RaCe2S3 (P-3m1) by r²SCAN+rVV10 -> distance to the convex hull 46 meV atom⁻¹, cohesive energy E_c 5.55 eV/atom, density of states at the Fermi level 0.56 per eV per atom, bare Sommerfeld coefficient 7.92 mJ/(mol K²), density ρ 6.12 g cm⁻³, ΔH_f (incl. SOC) -2.278 eV/atom
Ca5Bi2As2 (Cmce) by r²SCAN+rVV10 -> distance to the convex hull 44 meV atom⁻¹, cohesive energy E_c 3.63 eV/atom, density of states at the Fermi level 0.38 per eV per atom, bare Sommerfeld coefficient 8.01 mJ/(mol K²), density ρ 4.92 g cm⁻³, ΔH_f (incl. SOC) -1.171 eV/atom
Pd3Pt2Zn (Cmmm) by r²SCAN -> distance to the convex hull 5 meV atom⁻¹, cohesive energy E_c 4.45 eV/atom, density of states at the Fermi level 0.87 per eV per atom, bare Sommerfeld coefficient 12.30 mJ/(mol K²), density ρ 14.55 g cm⁻³, ΔH_f (incl. SOC) -0.257 eV/atom
TaMnP (Pnma) by r²SCAN -> distance to the convex hull 0.0 meV atom⁻¹, cohesive energy E_c 5.64 eV/atom, density of states at the Fermi level 0.49 per eV per atom, bare Sommerfeld coefficient 3.45 mJ/(mol K²), density ρ 11.16 g cm⁻³, ΔH_f (incl. SOC) -0.778 eV/atom
Ba3ZnO (Pm-3m) by r²SCAN+rVV10 -> distance to the convex hull 52 meV atom⁻¹, cohesive energy E_c 3.41 eV/atom, density of states at the Fermi level 0.53 per eV per atom, bare Sommerfeld coefficient 6.30 mJ/(mol K²), density ρ 5.12 g cm⁻³
Ti2Nb4Ga3C3 (C2/c) by r²SCAN -> distance to the convex hull 0.0 meV atom⁻¹, cohesive energy E_c 6.25 eV/atom, density of states at the Fermi level 0.33 per eV per atom, bare Sommerfeld coefficient 9.2 mJ/(mol K²), density ρ 6.99 g cm⁻³
PrMg2Ni9 (R-3m) by r²SCAN -> distance to the convex hull 4 meV atom⁻¹, density of states at the Fermi level 0.68 per eV per atom, bare Sommerfeld coefficient 19.1 mJ/(mol K²), density ρ 7.45 g cm⁻³, net magnetic moment excluding 4f moments 3.24 μB per formula unit
YAgAuSi2 (I-4m2) by r²SCAN -> distance to the convex hull 31 meV atom⁻¹, cohesive energy E_c 4.47 eV/atom, density of states at the Fermi level 0.20 per eV per atom, bare Sommerfeld coefficient 2.30 mJ/(mol K²), density ρ 8.17 g cm⁻³, ΔH_f (incl. SOC) -0.537 eV/atom
Rb2Cd2USe4 (C2/m) by r²SCAN+rVV10 -> distance to the convex hull 79 meV atom⁻¹, cohesive energy E_c 3.49 eV/atom, density of states at the Fermi level 0.03 per eV per atom, bare Sommerfeld coefficient 0.63 mJ/(mol K²), density ρ 5.85 g cm⁻³, ΔH_f (incl. SOC) -1.143 eV/atom
Mg2Pd2Al (Immm) by r²SCAN -> distance to the convex hull 77 meV atom⁻¹, cohesive energy E_c 3.69 eV/atom, density of states at the Fermi level 0.37 per eV per atom, bare Sommerfeld coefficient 4.35 mJ/(mol K²), density ρ 5.54 g cm⁻³
Ce2AsI2 (P-3m1) by r²SCAN+rVV10 -> distance to the convex hull 0.0 meV atom⁻¹, cohesive energy E_c 4.61 eV/atom, density of states at the Fermi level 0.46 per eV per atom, bare Sommerfeld coefficient 5.40 mJ/(mol K²), density ρ 5.72 g cm⁻³, ΔH_f (incl. SOC) -1.674 eV/atom
Sr2Au3Ge (Pmm2) by r²SCAN -> distance to the convex hull 25 meV atom⁻¹, cohesive energy E_c 3.70 eV/atom, density of states at the Fermi level 0.34 per eV per atom, bare Sommerfeld coefficient 4.86 mJ/(mol K²), density ρ 9.27 g cm⁻³, ΔH_f (incl. SOC) -0.750 eV/atom